Computed values

TaSe2 (space group P-1) by r2SCAN+rVV10 → mean Bader atomic volume of tantalum 13.5 Å3, mean Bader atomic volume of selenium 26.6 Å3
monoclinic Sr<sub>2</sub>Ca<sub>2</sub>Mg<sub>2</sub>P<sub>2</sub>BiSb (space group No. 8) by OFR2 → m<sub>e</sub>* 0.33 m_0
tetragonal AuZn<sub>2</sub>Ga (space group No. 123) by HSE06 → lowest zone-center optical phonon frequency (negative if imaginary) 68.07 cm^-1
rhombohedral LaPdCu<sub>2</sub> (space group No. 160) by r²SCAN → lowest zone-center optical phonon frequency (negative if imaginary) 70.14 cm^-1
orthorhombic carbon ditelluride (CTe<sub>2</sub>) (space group No. 60), at 2 GPa by HISS → theoretical direct gap E<sub>g</sub>,dir 0.891 eV
tetragonal BaFe<sub>2</sub>Sb<sub>2</sub>(103) surface (space group No. 139) by r²SCAN → surface energy 0.52 J m⁻²
trigonal Sc<sub>4</sub>In<sub>2</sub>O<sub>9</sub> (space group No. 165), at 300 K by r²SCAN → median free path ℓ of the phonons that carry heat 94 nm, κ-weighted median phonon speed 3.7 km s⁻¹, median relaxation time of heat-carrying phonons 21 ps
YZrCu3 (space group Cmcm) by r²SCAN → mean Bader atomic volume of yttrium 15.3 Å3, mean Bader atomic volume of zirconium 16.7 Å3, mean Bader atomic volume of copper 19.0 Å3
Rb3Co2H9 (space group P63/mmc) by r²SCAN → energy above hull (E<sub>hull</sub>) 0.0 meV atom⁻¹, energy of cohesion 2.57 eV atom⁻¹, ρ 3.06 g/cc
tetragonal MgAs<sub>2</sub> (space group No. 98), S<sub>As</sub> defect, in the growth that favours it most by r2SCAN with HSE06 band edges → defect formation energy ΔH<sub>D</sub>,q (q = +1, E<sub>F</sub> = E<sub>V</sub>) 1.12 eV, defect formation energy ΔH<sub>D</sub>,q (q = 0, E<sub>F</sub> = E<sub>V</sub>) 2.29 eV, defect formation energy ΔH<sub>D</sub>,q (q = -1, E<sub>F</sub> = E<sub>V</sub>) 3.56 eV
tetragonal SrRhPdGa<sub>2</sub> (space group No. 119) by r²SCAN → magnitude of the Ga quadrupole coupling constant 9.38 MHz, highest Ga NQR frequency 4.71 MHz
titanium carbide on a β-Ga<sub>2</sub>O<sub>3</sub> (001) substrate by r²SCAN → interfacial energy 0.31 J m⁻²
cubic V<sub>2</sub>SiO<sub>4</sub> (space group No. 227) by r2SCAN+U → maximum atomic magnetic moment μ<sub>max</sub> 2.14 Bohr magnetons, μ_0M_s 0.00 T, ferromagnetic stabilization energy relative to the lowest competing magnetic order -350 meV per magnetic atom
MgIn12Ga6 (space group R-3) by r²SCAN → density of states at the Fermi energy 0.44 per eV per atom
VF3 (space group P21/c) by r2SCAN+U shifted to the HSE06 gap → RI (long-wavelength limit) 1.61, high-frequency dielectric constant 2.58, n at 589 nm 1.64, Δn (long-wavelength limit) 0.061, birefringence Δn at 589 nm 0.069, Abbe number V<sub>d</sub> 17 [observed: VF3 (R-3c): refractive index 1.544 (at 589 nm, along c)]
monoclinic Ba<sub>2</sub>Sr<sub>2</sub>AsSe<sub>2</sub>I (space group No. 10) by PBEsol → E<sub>form</sub> -1.74 eV atom⁻¹
rhombohedral Mg<sub>2</sub>Al<sub>3</sub>TiS<sub>8</sub> (space group No. 166), at 300 K by r²SCAN → lattice thermal conductivity (k<sub>L</sub>) 7.4 W/m-K, lattice contribution to thermal conductivity in the isotopically pure limit 7.5 W/m-K, lattice thermal conductivity at a crystallite size of 100 nm 4.6 W/m-K, phonon thermal diffusivity 4.0 mm²/s, volumetric heat capacity at constant volume 1.88 MJ/(m³ K), anharmonic linewidth/frequency (heat-capacity-weighted, %) 1.8
4H-tin disulfide, V<sub>S</sub> defect, site 2a at 0 0 0.12, in the growth that favours it most by r2SCAN+rVV10 with HSE06 band edges (remark: further charges may be stable) → defect formation energy ΔH<sub>D</sub>,q (q = +2, E<sub>F</sub> = E<sub>V</sub>) -1.01 eV, defect formation energy ΔH<sub>D</sub>,q (q = +1, E<sub>F</sub> = E<sub>V</sub>) 0.21 eV, defect formation energy ΔH<sub>D</sub>,q (q = 0, E<sub>F</sub> = E<sub>V</sub>) 1.55 eV
monoclinic LaEr<sub>3</sub>S<sub>6</sub> (space group No. 11) by r2SCAN shifted to the HSE06 gap (remark: 4f levels left out) → theoretical onset energy in excess of the band gap E<sub>g</sub> 0.77 eV, lowest photon energy with direct absorption coefficient α<sub>dir</sub> ≥ 10 μm⁻¹ 3.72 eV, direct-transition absorption coefficient α(589 nm) 0.027 per μm, ideal solar conversion efficiency of a 0.5 micron thick PV cell without phonon-assisted absorption 8.4 %
hexagonal LaCuO<sub>2</sub> (space group No. 194), at 300 K by r²SCAN → lattice contribution to the thermal conductivity parallel to a 13 W/m-K, lattice contribution to the b-axis thermal conductivity 13 W/m-K, c-axis lattice thermal conductivity 16 W/m-K
tetragonal VPt<sub>9</sub>In<sub>2</sub> (space group No. 123) by r²SCAN (remark: metallic, and in good metals electrons carry most of the heat) → K/μ 2.91, longitudinal acoustic velocity 4.32 km s⁻¹, S-wave velocity V<sub>S</sub> 2.10 km s⁻¹, average speed of sound 2.35 km s⁻¹, Debye temperature T<sub>D</sub> 280 K, κ<sub>L</sub>,min 0.76 W/m-K
trigonal SrCaPd<sub>2</sub>P<sub>2</sub> (space group No. 164) by r²SCAN → NN Pd–P separation 2.37 Å, NN Ca–Pd separation 3.14 Å, NN Sr–P separation 3.26 Å
monoclinic Sr<sub>3</sub>IrO<sub>5</sub> (space group No. 15) by HSE06 → E<sub>form</sub> -2.17 eV atom⁻¹
BaReH9 (space group P63/mmc), (11-24) surface, ending in half a plane of H over H, half a plane of H, half a plane of H and BaReH, from the bulk band edges by r²SCAN → valence band maximum below the vacuum level 6.92 eV